Ni8SbP2 in C2/m
functional: PET-OMat-S (machine-learned potential)
remark: without LO-TO splitting
highest Γ-point phonon frequency: 456 cm⁻¹